{"compound": "BiInSeS2", "space_group": "Pnma", "method": "HSE06 with spin-orbit coupling", "HSE06+SOC band gap [eV]": 1.43, "E_inv (HSE06, negative for inverted bands) [eV]": 1.64, "HSE06 topological band gap [eV]": 0.00}
{"compound": "SbF2", "space_group": "P-3", "method": "HSE06 with spin-orbit coupling", "HSE06+SOC band gap [eV]": 0.44, "HSE06 topological band gap [eV]": 0.44}